Calculated properties

Q: What does r2SCAN with HSE06 band edges give for Sc on Cu's site in CuScS2 (space group P3m1) (in the growth that favours it most) (remark: further charges may be stable)?
A: The formation energy with Fermi level in mid gap is 2.13 eV.

Q: What does r2SCAN with HSE06 band edges give for a Sr-on-Ba antisite (Sr<sub>Ba</sub>) in ordered Ba<sub>0.75</sub>Sr<sub>0.25</sub>O (space group Cmmm, No. 65) (4f (0.25, 0.25, 0.5), growth limit minimizing the defect's ΔH<sub>f</sub>) (remark: Its formation energy is below zero at every Fermi level, so either the crystal takes up this defect in bulk, or a competing phase that would limit it isn't listed)?
A: The formation energy with Fermi level in mid gap is -0.15 eV.

Q: What does r2SCAN with HSE06 band edges give for Pr on Mg's site in forsterite (Mg2SiO4) (space group Pnma) (site 4c at 0.22 0.25 0.49, in the growth that favours it most) (remark: further charges may be stable)?
A: The formation energy with Fermi level in mid gap is 0.66 eV.

Task: estimate the r2SCAN with HSE06 band edges result for Sn on the Bi site (Sn<sub>Bi</sub>) in half-Heusler BiCoZr (at the defect's most favorable μ limit).
Answer: formation energy with Fermi level in mid gap -0.19 eV

Task: estimate the r2SCAN with HSE06 band edges result for Be on the Al site (Be<sub>Al</sub>) in cordierite (Al<sub>4</sub>Mg<sub>2</sub>O<sub>18</sub>Si<sub>5</sub>) (lattice site 8k, frac. coords. 0.25 0.25 0.25, growth environment most conducive to this defect) (remark: further charges may be stable).
Answer: formation energy with Fermi level in mid gap 0.33 eV

Task: estimate the r2SCAN with HSE06 band edges result for an interstitial Li atom (Li<sub>i</sub>) in MgSeO<sub>3</sub> (magnesium selenite) (space group Pnma, No. 62) (at the defect's most favorable μ limit) (remark: further charges may be stable).
Answer: formation energy with Fermi level in mid gap 3.36 eV

Q: What does r2SCAN with HSE06 band edges give for interstitial O in SrGeO3 (space group P-1) (in the growth that favours it most)?
A: The formation energy with Fermi level in mid gap is 2.14 eV.

Q: What does r2SCAN+rVV10 with HSE06 band edges give for Se on the As site (Se<sub>As</sub>) in Al<sub>2</sub>As<sub>3</sub>K<sub>3</sub> (space group P2<sub>1</sub>/m, No. 11) (2e position (0.67, 0.25, 0.26), grown under conditions most conducive to this defect)?
A: The formation energy with Fermi level in mid gap is 0.48 eV.

Task: estimate the r2SCAN+rVV10 with HSE06 band edges result for a Pb interstitial (Pb<sub>i</sub>) in B1 lead selenide (at the defect's most favorable μ limit) (remark: further charges may be stable).
Answer: formation energy with Fermi level in mid gap 1.91 eV

Q: What does r2SCAN with HSE06 band edges give for O on the N site (O<sub>N</sub>) in 3R β-copper(I) thiocyanate (space group R3m, No. 160) (chemical potentials set by the host's decomposition products)?
A: The formation energy with Fermi level in mid gap is 1.12 eV.

Q: What does r2SCAN+rVV10 with HSE06 band edges give for La on the Pb site (La<sub>Pb</sub>) in beta-lead(II) oxide (space group Pbcm, No. 57) (at the defect's most favorable μ limit)?
A: The formation energy with Fermi level in mid gap is 0.69 eV.

Q: What does r2SCAN with HSE06 band edges give for an interstitial H atom (H<sub>i</sub>) in delafossite AgO<sub>2</sub>Sc (space group R-3m, No. 166) (chemical potentials set by the host's decomposition products)?
A: The formation energy with Fermi level in mid gap is 1.84 eV.